First-principles data

Ni2Ta (I4/mmm) | PBEsol | density of electronic states g(E) within roughly 0.2 eV on either side of the Fermi level 0.437 states/eV per atom | avg. Fermi velocity vF 4.192 10⁵ m/s | Drude plasma energy ħω_p averaged over directions 4.242 eV | ħω_p,ab 4.406 eV | free-carrier plasma energy in the c direction 3.896 eV | directionally averaged resistivity–mean free path product 12.97 10⁻¹⁶ Ω m²
N-phase NbNaO3 | r2SCAN | optical dielectric constant 4.83
GaAg2CsF6 (R3) | r2SCAN+rVV10 | crystallographic density Dx 5.68 g/cm3 | energy above the convex hull of competing phases 49 meV atom⁻¹ | E_coh 3.82 eV atom⁻¹
C11b AlCr2, spin-restricted | r2SCAN | enthalpy of formation 0.04 eV atom⁻¹ [measured: AlCr2 (C11, I4/mmm): formation enthalpy -32.7 kJ/mol]
Ca2SmPbN (P4/mmm) | PBE (remark: 4f moments left out) | magnetization M 0.00 μ_B/atom
Hf3GeO8 (P2/c) | r2SCAN | optical dielectric constant 4.57 | lowest Γ-point optical vibrational wavenumber 42 cm-1 | frequency of the highest optical mode at the Γ point (LO–TO splitting included) 784 cm-1 | average frequency of the IR-active modes 74 cm-1
BiAlCu6 (Pmm2) | PBE | calculated band-gap energy 0.00 eV
ordered Sn0.5Ge0.5S (Pmc2_1) | HSE06 | magnetization M 0.00 μ_B/atom